DFT results

hexagonal La3Ru7 (P-6) by r2SCAN -> unit cell volume 1431 Å³, number of formula units Z 7
orthorhombic Hf4TiMo (Amm2) by r2SCAN -> cell volume 243.7 Å³, number of atoms in the cell 12
In4As3P (P-43m) by AM05 -> cell volume V 224.0 Å³, number of atoms in the cell 8
tetragonal YSeS (P4/nmm) by PBE -> volume of the unit cell (Z = 2) 128.8 Å³, volume per atom 21.46 Å³
monoclinic Na2YBiO4 (P2/m) by optB86b-vdW -> volume of the unit cell (Z = 1) 115.5 Å³
Hf3Sc3Ru4Ir2 (P4/mmm) by PBEsol -> volume of the conventional unit cell (Z = 1) 195.9 Å³, volume per atom 16.32 Å³
tetragonal RuMoS4Cl (P4/nmm) by rVV10 -> volume of the conventional unit cell 333.4 Å³, number of formula units Z 2, volume per atom 23.81 Å³
hexagonal BaSb (P-6m2) by PET-MAD-S 1.6 (machine-learned potential) -> unit cell volume (4 atoms) 170.4 Å³, volume per atom 42.59 Å³
monoclinic ordered Mg0.8Zn0.2S0.4Te0.2Se0.4 (Cm) by PBEsol -> unit-cell volume 500.8 Å³, number of atoms in the cell 20
orthorhombic Pb2ZnS3 (Amm2) by PBEsol -> volume of the conventional unit cell (24 atoms) 548.5 Å³
hexagonal ordered Ti0.75Zr0.25 (P-6m2) by r2SCAN-L -> unit cell volume (4 atoms) 75.33 Å³, volume per atom 18.83 Å³
monoclinic HfZrTaTeSe5 (Cm) by r2SCAN+rVV10 -> volume of the unit cell (18 atoms) 455.2 Å³, volume per atom 25.29 Å³
orthorhombic PtAuSn8 (C222) by PBE -> volume of the conventional unit cell 512.6 Å³, number of atoms in the cell 20
orthorhombic Ca3Cu6P5 (Pmmn) by r2SCAN -> volume of the unit cell 445.5 Å³, number of formula units Z 2
orthorhombic HfTiBr4 (Pmmn) by r2SCAN+D4 -> conventional cell volume 287.2 Å³, number of formula units Z 2
W3Co2Al3 (P-62m) by MACE-MPA-0 (machine-learned potential) -> volume of the conventional unit cell 113.2 Å³, number of formula units Z 1
Ti2PdCu (P4/mmm) by HSE06 -> volume of the unit cell (Z = 1) 59.92 Å³, volume per atom 14.98 Å³
TiTe2 (Fd-3m) by r2SCAN -> unit cell volume (Z = 16) 1368 Å³, volume per atom 28.49 Å³
triclinic C7H6N4O (P-1) by r2SCAN+D3(BJ) -> unit cell volume (36 atoms) 368.9 Å³, volume per atom 10.25 Å³
CsVO3 (Pbcm) by PBE -> volume of the unit cell (20 atoms) 457.2 Å³, volume per atom 22.86 Å³
Cd4S2SeTe (P4mm) by LDA -> unit cell volume 177.7 Å³, number of atoms in the cell 8, volume per atom 22.21 Å³
tetragonal RbGaBr4 (I41/a) by r2SCAN+rVV10 -> unit cell volume (Z = 4) 835.9 Å³, volume per atom 34.83 Å³
Pb7S2Se2Te3 (C2/m) by LDA -> cell volume V 810.5 Å³, number of atoms in the cell 28
Mg30MnTiO32 (P4/mmm) by r2SCAN+U -> volume of the conventional unit cell (64 atoms) 602.9 Å³